At the Eliashberg theory (on r2SCAN's linear response, with PBEsol's spin-orbit correction) level, HfZr3BN3 (Pm-3m) shows a Sommerfeld constant from r2SCAN with any spin-orbit coupling correction included of 8.72 mJ/(mol K²), a r2SCAN superconducting critical temperature from the anisotropic Eliashberg equations with any spin–orbit coupling (SOC) correction applied of 5.3 K, an electron-phonon mass enhancement parameter λ of 0.61, a Tc (iso. Eliashberg, r2SCAN, incl. any SOC correction) of 4.8 K, a r2SCAN Fermi-surface spread of the superconducting gap Δk, including any spin-orbit correction of 53 % and an intrinsic London penetration depth from r²SCAN, with any correction for spin-orbit coupling of 46 nm.

At the r2SCAN level, hexagonal Pd₄BaB (No. 191) shows a volume per atom of 17.3 A^3/atom.